DFT results

r²SCAN run on La4VOSe6 (P63mc) finished: cell volume = 587.0 Å³, number of formula units Z = 2
r²SCAN run on VZr2TiN4 (Cmmm, #65) (remark: doubtful) finished: cell volume = 175.3 Å³, number of formula units Z = 2, volume per atom = 10.96 Å³
PBEsol run on NbMoGa10 (R-3, #148) finished: cell volume (hexagonal axes) = 572.1 Å³, number of formula units Z = 3
EAM (force field) run on TaCo3 (R-3m, #166) finished: cell volume (hexagonal axes) = 441.3 Å³, number of formula units Z = 9
r2SCAN+rVV10 run on La2Ni4P3 (I-4m2, #119) finished: cell volume = 291.0 Å³, number of atoms in the cell = 18, volume per atom = 16.17 Å³
MACE-MPA-0+D3(BJ) (machine-learned potential) run on TiSiO4 (Cmmm, #65) finished: cell volume (Z = 2) = 109.2 Å³
r²SCAN run on Mg3Ti2Ru (P4/mmm, #123) finished: cell volume = 110.9 Å³, number of formula units Z = 1, volume per atom = 18.48 Å³
AM05 run on AlB2N3 (P3m1, #156) finished: cell volume (Z = 1) = 44.13 Å³
r²SCAN run on Ba2La2O5 (P4/mmm, #123) finished: cell volume (Z = 1) = 184.0 Å³, volume per atom = 20.45 Å³
SevenNet-0 (machine-learned potential) run on WMoO5 (Amm2) finished: cell volume (14 atoms) = 198.9 Å³
MACE-MPA-0 (machine-learned potential) run on Ti2VPt (Ama2, #40) finished: cell volume = 244.9 Å³, number of atoms in the cell = 16
PBEsol run on LaCoSiP (P4/nmm) finished: cell volume (8 atoms) = 145.7 Å³, volume per atom = 18.21 Å³
r²SCAN run on LuPS (Pnma) finished: cell volume (12 atoms) = 221.0 Å³, volume per atom = 18.42 Å³
SevenNet-l3i5 (machine-learned potential) run on MnFeGe (Pmmn, #59) finished: cell volume = 77.64 Å³, number of atoms in the cell = 6
r²SCAN run on LaBiO2I2 (P4mm) finished: cell volume = 159.9 Å³, number of atoms in the cell = 6
HISS run on MnCo4Ga3 (R-3m, #166) (remark: doubtful) finished: cell volume (hexagonal axes) = 331.2 Å³, number of formula units Z = 3